At the r2SCAN+rVV10 with HSE06 band edges level, RbHoO2(0001) (R-3m) on a BN(0001) (P63/mmc) substrate (remark: 4f levels left out) shows a barrier height for holes going from RbHoO2 to BN of 4.51 eV and a barrier height for electrons going from BN to RbHoO2 of 4.05 eV.